DFT results

DFT-r2SCAN run on ReB2/β-Ga2O3(001) interface finished: interfacial energy σ = 3.45 J m-2
DFT-r2SCAN run on CoAl on AlGaN2(000-1) finished: interfacial energy σ = 1.81 J m-2
DFT-r2SCAN run on VPt/β-Ga2O3(100) interface finished: interfacial energy σ = 0.50 J m-2
DFT-r2SCAN run on Ba on CdS(0001) finished: interfacial energy σ = -4.77 J m-2
DFT-r2SCAN run on RhSi/Si(001) interface, with Te segregation finished: interfacial energy σ = 1.36 J m-2
DFT-r2SCAN run on Eu/GaAs(001) interface finished: interfacial energy σ = -2.81 J m-2
DFT-r2SCAN run on Ir2Si on AlN(10-10) finished: interfacial energy σ = 1.75 J m-2
DFT-r2SCAN run on TiPt3 on N-terminated diamond(001) finished: interfacial energy σ = 3.31 J m-2
DFT-r2SCAN run on ZrW2/BeTe(001) interface finished: interfacial energy σ = 0.68 J m-2
DFT-r2SCAN run on HfC/InGaAs2(110) interface finished: interfacial energy σ = 0.656 J m-2
DFT-r2SCAN run on Er on Ga2AsSb(110) finished: interfacial energy σ = -3.76 J m-2
DFT-r2SCAN run on Zr2Ni/CdTe(001) interface finished: interfacial energy σ = 0.01 J m-2
DFT-r2SCAN run on Al/InGaAs2(110) interface finished: interfacial energy σ = 0.429 J m-2
DFT-r2SCAN run on TaB2/InAs(001) interface finished: interfacial energy σ = 1.33 J m-2
DFT-r2SCAN run on VRh/CdZnTe2(110) interface finished: interfacial energy σ = 0.99 J m-2
DFT-r2SCAN run on ZrCu5 on ZnO(10-10) finished: interfacial energy σ = -0.49 J m-2
DFT-r2SCAN run on Pt2Sn3/Si(001) interface finished: interfacial energy σ = 0.49 J m-2
DFT-r2SCAN run on ZrCr2/N-terminated diamond(001) interface finished: interfacial energy σ = 1.79 J m-2
DFT-r2SCAN run on Er on ZnO(10-10) finished: interfacial energy σ = -9.55 J m-2
DFT-r2SCAN run on Eu on GaP(001) finished: interfacial energy σ = -2.84 J m-2
DFT-r2SCAN run on Nb3Ga2/Ge(001) interface finished: interfacial energy σ = 1.16 J m-2
DFT-r2SCAN run on RhGa/AlGaN2(0001) interface finished: interfacial energy σ = 1.94 J m-2
DFT-r2SCAN run on Sc2Pt/3C-SiC(001) interface finished: interfacial energy σ = 1.41 J m-2
DFT-r2SCAN run on YIn3/3C-SiC(110) interface finished: interfacial energy σ = 1.75 J m-2